V4P3 (Cmcm)
functional: r2SCAN meta-GGA
bulk modulus: 163 GPa

CsMo3O9 (P6/mmm)
functional: r2SCAN+rVV10
bulk modulus: 183 GPa

InRuSbO6 (P4_2nm)
functional: r2SCAN meta-GGA
bulk modulus: 216 GPa

BaSrMgSi2O7 (P2_1)
functional: r2SCAN meta-GGA
bulk modulus: 92 GPa